NbTlF6 [R-3, no. 148] / r²SCAN / mean Bader atomic volume of thallium 32.2 Å³ / mean Bader atomic volume of niobium 8.5 Å³ / mean Bader atomic volume of fluorine 17.5 Å³
1T-TaSe2 [P-3m1] / r2SCAN+D4 / net spin moment 0.0 μB/atom
In2S3 [P61, no. 169] / r2SCAN+rVV10 / average electron effective mass 0.24 mₑ
W2V [Fmmm, no. 69] / r²SCAN / elastic modulus c44 134 GPa / elastic modulus c55 113 GPa / elastic modulus c66 78.3 GPa
InMg2CuSe4 [Cm, no. 8] / r2SCAN+rVV10 / phononic thermal conductivity κ_ph parallel to the crystallographic a axis at room temperature from the BTE at the r2SCAN level 3.96 W m⁻¹ K⁻¹ / b-axis κ_l at room temperature obtained by solving the BTE with the r²SCAN functional 4.51 W m⁻¹ K⁻¹ / lattice thermal conductivity along [001] at room temperature obtained by solving the BTE with r2SCAN force constants 3.47 W m⁻¹ K⁻¹ / phonon mean free path at 50% cumulative lattice thermal conductivity at room temperature (BTE, r2SCAN) 60.8 nm / r2SCAN-BTE orientationally averaged lattice thermal conductivity at room temperature in the isotopically pure limit 4.03 W m⁻¹ K⁻¹ / four-phonon contribution to the total scattering rate of heat-carrying phonons at room temperature (BTE, r2SCAN) 17.2 %
Al3CuAs2Te2 [P-4m2, no. 115] / r²SCAN (remark: doubtful) / average high-frequency dielectric constant 8.532 / direction-averaged n(0) 2.921
Ba2Sn0.5Zr0.5O4 [I4/mmm, no. 139], random alloy / r²SCAN / alloy formation energy relative to the end members -3.6 meV per atom / regular solution parameter Ω -0.101 eV per shared site / volumetric mass density 6.31 g/cm3 / volume in excess of the Vegard's law prediction -0.1 %
SnCsSe3 [P-1, no. 2] / r2SCAN+rVV10 / energy above the hull (EAH) 0.0 meV per atom / cohesive energy per atom 3.29 eV atom⁻¹ / volumetric mass density 4.80 g/cm3 / ΔH_f (incl. SOC) -0.818 eV atom⁻¹; vs measured: density 4.762 g/cm³ (triclinic, single crystal, X-ray density)
Ta5VMo6 [Immm] / r²SCAN / reflectance at a wavelength of 450 nm 54 % / reflectance at a wavelength of 550 nm 52 % / reflectance at a wavelength of 633 nm 55 % / reflectance at a wavelength of 650 nm 56 %
SrS(100) grown on t-HfO2(100) / r2SCAN+rVV10 / ideal work of separation (W_sep) 0.95 J/m^2 / smallest cross-interface atomic separation 2.47 Å / interface dipole barrier -0.38 eV
Ga2AlLi3O6 [C2/m, no. 12], neutral vacancy on the lithium sublattice (site 2 of 2), 36-site supercell / HSE / calculated widest gap in the density of states around E_F 5.705 eV / calculated energy gap between occupied and unoccupied states 0.204 eV / net spin magnetisation per cell 1 Bohr magnetons / maximum local spin moment 0.164 Bohr magnetons
ordered Ge0.25Si0.75O2 [P3221, no. 154], oxygen self-interstitial / r2SCAN with HSE06 band edges / charge-state transition level (+1/0) referenced to the VBM 1.39 eV / charge-state transition level (+1/0) under the CBM 5.58 eV / charge-state transition level (0/-1) referenced to the VBM 3.65 eV / charge-state transition level (0/-1) under the CBM 3.32 eV / charge-state transition level (-1/-2) referenced to the VBM 4.63 eV / charge-state transition level (-1/-2) under the CBM 2.34 eV
Nb2NiSe2S4 [C2/m] / r2SCAN+rVV10 / barycentre of the filled part of the S 3p band referenced to the Fermi energy -3.52 eV
Au(111)–Ti-ended CaTiO3(010) interface / r2SCAN+rVV10 (remark: this method failed a lab check: a work of adhesion's change between two substrates) / separation work 0.860 J/m^2 / W_adh (upper limit 2 × metal surface energy) 0.863 J/m^2 / contact angle (CA) 107 deg
Zn3PtSc3Si2 [P-62m, no. 189] / r²SCAN / density of states at the Fermi level 0.37 per eV per atom
Sm2SiO4Se [Pbcm, no. 57], at a temperature of 300 K / r²SCAN / κ_L along a in a single 100 nm grain 1.8 W m⁻¹ K⁻¹ / lattice thermal conductivity along the b axis within a single 100 nm grain 2.7 W m⁻¹ K⁻¹ / κ_L along c in a single 100 nm grain 1.8 W m⁻¹ K⁻¹